Calculations on Ti2V2In (I4/mmm, No. 139) with r²SCAN yield a V_zz at the Ti nucleus of 0.11 ×10²¹ V/m², an EFG asymmetry (Ti) of 0.00, a Ti NQCC (absolute value) of 0.643 MHz, a highest-frequency Ti NQR line of 0.138 MHz, a V_zz at the V nucleus of 2.06 ×10²¹ V/m² and an EFG asymmetry (V) of 0.00.
Calculations on a Pb/ZnTe(001) stack with r2SCAN with HSE06 band edges (remark: this method failed a lab check: a barrier's change between two contacts on one III–V crystal; this method failed a lab check: a barrier's change between two nitrides or other such compounds on Si or Ge) yield an n-type barrier height of 1.18 eV and a p-type barrier height of 0.777 eV.
Calculations on the Ag–Cr antisite pair in AgCr2Te4 (Fd-3m, No. 227) (charge: 0) with r2SCAN+rVV10 yield an energy required to interchange two atoms on nearby lattice sites of 1.44 eV.
With rVV10, we obtain for Sn2PtS3Se3 (P3m1) (+2.4% uniaxial strain along [0001], other dimensions held) (remark: without LO-TO splitting) a highest Γ-point phonon frequency of 301 cm-1.